First-principles data

compound & space group & method & excess of the least direct gap over the band gap by DD-r2SCANH [eV] \\
\hline
RbC2O2 & C2/m & DD-r2SCANH with spin-orbit coupling & 0.06 \\
Cs2NiO4 & Pnma & DD-r2SCANH with spin-orbit coupling & 0.03 \\
CsMgBr3 & Pm-3m & DD-r2SCANH with spin-orbit coupling & 0.24 \\
HfB2O5 & P4/nbm & DD-r2SCANH with spin-orbit coupling & 0.00 \\
LiSiON & Pca21 & DD-r2SCANH & 0.03 \\
SrCdGe2O6 & R3 & DD-r2SCANH with spin-orbit coupling & 0.16 \\
NaLaHgF6 & P3 & DD-r2SCANH with spin-orbit coupling & 0.18 \\
BiInSe2I & R3m & DD-r2SCANH with spin-orbit coupling & 0.00 \\